Computed values

At the r²SCAN+rVV10 level, La4Zn3Sb8 (space group I-42m) shows a V/N of 27.3 A^3/atom.